Computed values

We ran r²SCAN on anatase TiO2 (I41/amd) and found that its total spin moment is 0.00 μB per formula unit.
We ran r²SCAN on Bi₂SbFe₃O₉ (No. 12) and found that its magnetic moment is 0.00 μB per formula unit.
When iron ruthenium silicide (Fe₅Ru₄Si₃) (No. 44) is calculated with r²SCAN (remark: another spin order may be lower), the magnetic moment is 14.79 μB per formula unit.
When lanthanum chromium boride (La₂Cr₂B₃) (No. 51) is calculated with r²SCAN, the net magnetic moment is 0.00 μB per formula unit.
When YCr(BO₃)₂ (No. 148) is calculated with PBE, the net moment per formula unit is 0.00 μB.
When Mn2InSbO6 (R3) is calculated with r2SCAN+U, the total magnetic moment per formula unit is 0.00 μB.
When CsNi2P2 (C2/m) is calculated with r²SCAN, the magnetic moment is 0.00 μB per formula unit.
When silver nickel vanadium sulfide (Ag₂NiVS₄) (No. 112) is calculated with r²SCAN, the magnetic moment per formula unit is 1.00 μB.
We ran r²SCAN on iron cobalt germanide (Fe₅Co₆Ge) (No. 71) and found that its magnetic moment per formula unit is 25.49 μB.
We ran r²SCAN on titanium nickel germanide (TiNi₅Ge) (No. 8) and found that its net moment is 0.00 μB per formula unit.
We ran r²SCAN on iron aluminum germanide (Fe₆AlGe) (No. 123) and found that its magnetic moment per formula unit is 11.00 μB.
When vanadium molybdenum oxide (V₂Mo₂O₁₁) (No. 11) is calculated with r2SCAN+rVV10, the net moment per formula unit is 0.00 μB.
When Heusler Co₂MnGa is calculated with AM05, the magnetic moment is 4.10 μB per formula unit.
When Ti3V3C4 (P3m1) is calculated with HSE03 (remark: another spin order may be lower), the magnetic moment per formula unit is 1.31 μB.
When yttrium tantalum telluride (Y₂TaTe₅) (No. 62) is calculated with r2SCAN+rVV10 (remark: the magnetic order is undecided), the total spin moment is 1.00 μB/formula unit.
We ran r²SCAN on strontium titanium oxide (Sr₄Ti₄O₁₁) (No. 38) and found that its net moment is 1.85 μB per formula unit.
When Fe₄CuAl₅ intermetallic (No. 83) is calculated with r²SCAN, the total magnetic moment is 0.00 μB/formula unit.
We ran r²SCAN on FeBe2 (Fd-3m) and found that its total magnetic moment is 2.14 μB per formula unit.
We ran r2SCAN+U on hafnium tantalum vanadium oxide (Hf₂TaV₃O₁₄) (No. 148) and found that its magnetic moment is 0.00 μB per formula unit.
We ran rev-vdW-DF2 on CrSiTe₃ (No. 148) and found that its net magnetic moment is 3.0 μB per formula unit.
When lithium scandium germanide (LiScGe) (No. 189) is calculated with PBE, the net magnetic moment is 0.00 μB/formula unit.
We ran r²SCAN on Ca4Mg4Fe3H22 (P-43m) and found that its net magnetic moment per formula unit is 0.00 μB.
When yttrium nickel rhodium iodide (Y₃Ni₂Rh₂I) (No. 187) is calculated with r2SCAN+rVV10 (remark: the magnetic order is undecided), the magnetic moment is 0.00 μB/formula unit.
We ran r2SCAN+rVV10 on K2NaTlBi2 (Ibam) and found that its total magnetic moment per formula unit is 0.00 μB.